Simulation summary

formula; symmetry; case; method; remark; result; expt.
Sc5Si3; I4/mcm, tetragonal; -; DFT (r2SCAN); -; "resistivity times mean free path along worst axis 32.8 ×10⁻¹⁶ Ω m²; spin polarisation of current 9 %"; -
AuTaTi2; P4/mmm, tetragonal; -; DFT (r2SCAN); -; "width of hyperbolic range 0.00 eV; mean interband ε2 from 800 to 2500 nm 36"; -
orthorhombic magnesium germanium nitride; -; substitutional carbon impurity at the nitrogen site (CN), 4a (0.1, 0.14, 0.41); r2SCAN with HSE06 band edges; -; emission width at 300 K (electron capture at charge 0) 0.50 eV; -
S; Cmme; -; HSE06+D3; -; "lattice constant a 3.849 Å; lattice constant b 10.13 Å; lattice constant c 5.374 Å; density 2.033 g/cm³; mean distance to the nearest neighbour 1.860 Å; shortest distance from S to its first shell of neighbours 1.860 Å"; S (S8 molecular solid, Fddd): density = 2.07 g/cm³ (298 K)
corundum-type In2O3; R-3c; -; r2SCAN+rVV10; -; bulk modulus 181 GPa; bulk modulus = 215.1 GPa (hexagonal)
PtIrTaTiGe2; Pmm2, orthorhombic; temperature: 300; Boltzmann equation in r2SCAN; -; "mean lattice thermal conductivity in r2SCAN at 300 K 22.8 W/(m K); lattice thermal conductivity in its worst direction at 300 K by the Boltzmann equation in r2SCAN 20.08 W/(m K); ratio of the best direction's lattice thermal conductivity to the worst's at 300 K by the Boltzmann equation in r2SCAN 1.21; mean width of the phonons, as a share of their frequency, at 300 K by the Boltzmann equation in r2SCAN 0.30 %; share of the lattice thermal conductivity that is tunnelling between modes at 300 K by the Boltzmann equation in r2SCAN 0.26 %"; -
LaH2 on Ge(001); -; -; DFT (r2SCAN); -; interface energy -0.18 J/m²; -
V3Ta5; P4/mmm; -; DFT-PBEsol; -; volume 16 Å³/atom; -
amorphous 43.7Al2O3-41.3SiO2-15.1B2O3 (mol%); -; -; r2SCAN+rVV10; a learned potential made the glass; "harmonic heat capacity (500 K) 1.03 J/(g K); harmonic heat capacity (600 K) 1.10 J/(g K)"; -
SrNi2Sn; P63/mmc; -; DFT (r2SCAN); -; "mean Bader basin volume (Sr) 20.9 Å³; mean Bader basin volume (Ni) 18.9 Å³; mean Bader basin volume (Sn) 27.6 Å³"; -
Cd2MgS3; Imm2, orthorhombic; sulfur interstitial (S_i); r2SCAN with HSE06 band edges; -; "zero phonon line (electron capture at charge +1) 2.12 eV; relaxation energy (electron capture at charge +1) 0.59 eV; mean phonon energy (electron capture at charge +1) 30 meV; lower bound on the Huang Rhys factor (electron capture at charge +1) 19.7; classical barrier to nonradiative capture (electron capture at charge +1) 0.99 eV; emission peak if radiative (electron capture at charge +1) 1.53 eV"; -
AuMg2Ca; Cmcm, orthorhombic; -; DFT (r2SCAN); -; "resistivity at 300 K (a) 11 μΩ cm; resistivity at 300 K (b) 19 μΩ cm; resistivity at 300 K (c) 12 μΩ cm"; -
sodium disilicate (Na2Si2O5); Pna21, orthorhombic; -; hybrid DFT (HSE06); -; calculated band gap 6.4 eV; -
SnPdBaSi2; I4mm, tetragonal; -; hybrid DFT (HSE06); -; energy of formation -0.5 eV/atom; -
KCd3Cl7·4H2O; P21/m, monoclinic; -; r2SCAN+rVV10; -; "energy above hull 0.0 meV/atom; cohesive energy 3.25 eV/atom; density 3.17 g/cm³"; -
BaRhPdGe2; I-4m2; -; DFT (r2SCAN); -; "shear modulus 14.0 GPa; Young's modulus 38.9 GPa; Poisson ratio 0.39; density 7.42 g/cm³; hydrostatic bulk modulus 58.7 GPa; universal anisotropy index 16"; -
Zn2PdCa2; C2/c, monoclinic; -; DFT (r2SCAN); -; resistivity times mean free path along worst axis 24.1 ×10⁻¹⁶ Ω m²; -
Pd4As3Se5; R3, rhombohedral; -; DFT (r2SCAN); -; "states at the Fermi level per eV per atom of its element (Pd 4d) 0.46; states at the Fermi level per eV per atom of its element (As 4s) 0.093; states at the Fermi level per eV per atom of its element (As 4p) 0.28; states at the Fermi level per eV per atom of its element (Se 4p) 0.41"; -
ordered Rb0.5K0.5CuC2; Pmmm, orthorhombic; superlattice with a 2 + 2 repeat; DFT-PBEsol; -; volume 23 Å³/atom; -
Mo2RuNb; P4/mmm, tetragonal; -; hybrid DFT (HSE06); -; volume 15 Å³/atom; -
TlK2CsBr6; R3, rhombohedral; -; r2SCAN+rVV10; -; "field gradient Vzz (Cs) 4.69 ×10²¹ V/m²; field gradient's asymmetry (Cs) 0.00; quadrupole coupling size (Cs) 0.389 MHz; highest NQR line (Cs) 0.083 MHz; field gradient Vzz (Tl) -1.45 ×10²¹ V/m²; field gradient's asymmetry (Tl) 0.00"; -
NiMnZr; Amm2, orthorhombic; -; DFT (r2SCAN); -; "plasma frequency 2.38 eV; rms Fermi velocity 2.37 ×10⁵ m/s; resistivity times mean free path 23.1 ×10⁻¹⁶ Ω m²; lowest plasma frequency 2.24 eV; highest plasma frequency 2.49 eV; resistivity times mean free path along best axis 20.6 ×10⁻¹⁶ Ω m²"; -
zinc-blende MgSe; F-43m; +3% biaxial strain in the (001) plane, other dimensions held; DFT (r2SCAN); -; calculated smallest direct gap 3.011 eV; unstrained MgSe (zinc blende, F-43m): band gap = 4.05 eV (300 K)
Co2Si(101)/CuBS2(110) stack; -; -; r2SCAN+rVV10; -; "shortest distance across 1.94 Å; interface dipole 0.346 eV"; -